Computed values

## Pd-Hg compound Pd3Hg [I4/mmm, #139]
r2SCAN meta-GGA results
cell volume V: 129.0 Å³
number of formula units Z: 2
volume per atom: 16.12 Å³

## Li-Nb-Pt compound LiNbPt2 [P4/mmm, #123]
r2SCAN meta-GGA results
cell volume V: 57.79 Å³
number of formula units Z: 1

## copper niobium oxide CuNbO3 [P21/c, #14]
r2SCAN meta-GGA results
cell volume V (Z = 4): 221.4 Å³

## Nb2S7SeW2 [Pm, #6]
GFN1-xTB (tight binding) results
cell volume V: 201.2 Å³
number of formula units Z: 1
volume per atom: 16.76 Å³

## ClFeO3Sr2 [P4/nmm, #129]
PET-OMat-S (machine-learned potential) results
cell volume V (Z = 2): 230.3 Å³

## magnesium rhodium palladium arsenide Mg4RhPd6As6 [Im-3m, #229]
r2SCAN meta-GGA results
cell volume V (34 atoms): 557.9 Å³
volume per atom: 16.41 Å³

## Zr-Ni-Zn-Ga compound Zr2Ni3ZnGa2 [P-4m2, #115]
r²SCAN+rVV10 results
cell volume V: 114.1 Å³
number of atoms in the cell: 8
volume per atom: 14.26 Å³

## zinc beryllium telluride ZnBeTe2 [I-42d, #122]
r²SCAN+rVV10 results
cell volume V: 401.3 Å³
number of formula units Z: 4

## indium scandium aluminum nitride In2ScAl2N5 [I-4m2, #119]
PET-OMAD-S (machine-learned potential) results
cell volume V: 261.6 Å³
number of formula units Z: 2

## ordered Ti0.75Zr0.25O2 [Cmmm, #65]
SevenNet-l3i5 (machine-learned potential) results
cell volume V (24 atoms): 238.0 Å³

## AlSe3Si [R-3, #148]
r2SCAN meta-GGA results
cell volume V (hexagonal axes): 710.1 Å³
number of formula units Z: 6

## Ta-W compound Ta5W [P4/mmm, #123]
GGA-PBEsol results
cell volume V: 103.6 Å³
number of atoms in the cell: 6

## Zr-Fe-Cd compound Zr3Fe8Cd [R3m, #160]
r2SCAN meta-GGA results
cell volume V (hexagonal axes, Z = 3): 530.3 Å³

## barium iron tantalum oxide Ba2FeTaO6 [Fm-3m, #225]
CHGNet 0.3.0 (machine-learned potential) results
cell volume V: 551.2 Å³
number of atoms in the cell: 40
volume per atom: 13.78 Å³

## rock-salt NY
BEEF-vdW results
cell volume V: 118.6 Å³
number of formula units Z: 4
volume per atom: 14.82 Å³

## Ba-Pt-Ga-Sn compound BaPtGaSn2 [I4mm, #107]
r²SCAN+SOC results
cell volume V (Z = 2): 251.8 Å³

## MgZnGe2As4 [Pc]
HSE06 hybrid DFT results
cell volume V (16 atoms): 380.8 Å³
volume per atom: 23.80 Å³

## Ag3AsS3 [R3c]
PET-MAD-S 1.6 (machine-learned potential) results
cell volume V (hexagonal axes): 915.4 Å³
number of formula units Z: 6

## magnesium indium sulfide Mg2In2S5 [P-3m1, #164]
r²SCAN+rVV10 results
cell volume V (Z = 1): 200.2 Å³
volume per atom: 22.24 Å³

## SrLaAsS [R3m]
TM results
cell volume V (hexagonal axes): 341.0 Å³
number of formula units Z: 3

## vanadium molybdenum boride VMoB2 [Amm2, #38]
r2SCAN meta-GGA results
cell volume V (Z = 2): 77.20 Å³
volume per atom: 9.650 Å³

## strontium vanadium antimonide Sr5VSb4 [P-6m2, #187]
r2SCAN meta-GGA results
cell volume V: 356.8 Å³
number of atoms in the cell: 10

## BLiO2 [P21/c, #14]
GGA-PBEsol results
cell volume V: 148.8 Å³
number of atoms in the cell: 16

## Sr-Mg-Pd-Zn compound SrMgPdZn [R3m, #160]
WC results
cell volume V (hexagonal axes, 12 atoms): 286.0 Å³

## V-Co compound V2Co [P-3m1, #164]
PET-OMat-S (machine-learned potential) results
cell volume V (6 atoms): 74.14 Å³

## Y4TeS5 [C2]
r²SCAN+rVV10 results
cell volume V (20 atoms): 533.2 Å³
volume per atom: 26.66 Å³

## Cs2Ga2SeTe3 [C2, #5]
HSE06 hybrid DFT results
cell volume V: 619.1 Å³
number of formula units Z: 2

## Ti-Co-Sn compound TiCo2Sn [I4/mmm, #139]
r2SCAN meta-GGA results
cell volume V (Z = 2): 111.1 Å³

## La-In-Ga compound La12In3Ga [P4/mmm, #123]
r2SCAN meta-GGA results
cell volume V: 513.1 Å³
number of formula units Z: 1
volume per atom: 32.07 Å³

## C2N4O4Te3 [C2/c, #15]
r²SCAN+D3(BJ) results
cell volume V: 912.6 Å³
number of formula units Z: 4

## TaReSi [Ima2]
r2SCAN meta-GGA results
cell volume V: 535.7 Å³
number of formula units Z: 12

## Be4ZnSe5 [I-4m2]
GFN1-xTB (tight binding) results
cell volume V: 367.6 Å³
number of formula units Z: 2